Task: estimate the r2SCAN meta-GGA result for beta-PdZn (P4/mmm).
Answer: cell volume V (Z = 1) 27.84 Å³

Task: estimate the r2SCAN meta-GGA result for tetragonal Er2Ti2O5S2 (I4/mmm).
Answer: unit cell volume (22 atoms) 320.3 Å³

Q: What does DFT-LDA give for wurtzite ZnTe (P6_3mc)?
A: The unit cell volume is 107.7 Å³, the number of formula units Z is 2 and the volume per atom is 26.93 Å³.

Q: What does r2SCAN meta-GGA give for hexagonal Ga3Mo2S7 (P-6)?
A: The volume of the conventional unit cell (Z = 2) is 523.7 Å³.

Task: estimate the PBE0 result for Mo5Ge3 (P63/mcm).
Answer: conventional cell volume (16 atoms) 240.8 Å³

Task: estimate the r2SCAN meta-GGA result for trigonal LiScSSe (P3m1).
Answer: unit cell volume (Z = 1) 84.47 Å³

Task: estimate the r2SCAN meta-GGA result for rhombohedral Ni4Be3Si (R-3m).
Answer: unit-cell volume (hexagonal axes) 222.7 Å³ and number of formula units Z 3

Task: estimate the MACE-MPA-0 (machine-learned potential) result for Sc3Ir2Cu (Cmmm).
Answer: volume of the conventional unit cell (12 atoms) 202.9 Å³